GGA-PBEsol run on ordered W0.5Mo0.5 [R3] finished: unit cell volume (hexagonal axes) = 379.2 Å³, number of atoms in the cell = 24, volume per atom = 15.80 Å³
r²SCAN run on B5 C3 Hf8 [I4/mmm] finished: cell volume = 427.9 Å³, number of formula units Z = 2, volume per atom = 13.37 Å³
r²SCANh run on B1 K1 Na2 P2 [C2/m] finished: conventional cell volume = 305.5 Å³, number of atoms in the cell = 12
r²SCAN run on Li10 O7 Zn2 [I-4m2] finished: volume of the conventional unit cell = 333.3 Å³, number of formula units Z = 2, volume per atom = 8.770 Å³
HSE run on Ca1 Pt1 Te1 [I4_1md] finished: unit-cell volume = 300.2 Å³, number of formula units Z = 4
PET-OMat-S (machine-learned potential) run on Lu1 Os2 Si2 [I4/mmm] finished: unit cell volume (10 atoms) = 165.1 Å³
GGA-PBEsol run on Be4 Cd2 S3 Se3 [P3m1] finished: unit-cell volume = 225.4 Å³, number of formula units Z = 1
r²SCAN run on Ca1 O8 Sn2 Sr3 [Pm] finished: unit-cell volume = 201.2 Å³, number of formula units Z = 1
rMS-RPBEl run on Ca4 Cl5 Sb1 [Immm] finished: unit cell volume = 609.0 Å³, number of atoms in the cell = 20
r²SCAN run on Bi1 Zr5 [C2/m] finished: unit cell volume (12 atoms) = 280.8 Å³
r²SCAN run on Cd2Ta2O7 (cadmium pyrotantalate) [Fd-3m] finished: unit cell volume = 1123 Å³, number of atoms in the cell = 88
r²SCAN run on SrCa2MgTe4 [R-3m] finished: cell volume V (hexagonal axes) = 770.9 Å³, number of formula units Z = 3